Calculated properties

Calculations on V$_2$Co$_2$Pd (P4/mbm, No. 127) with r2SCAN yield a reflectance (450 nm) of 64 %, a reflectance (550 nm) of 62 %, a reflectance (633 nm) of 59 % and a reflectance (650 nm) of 59 %.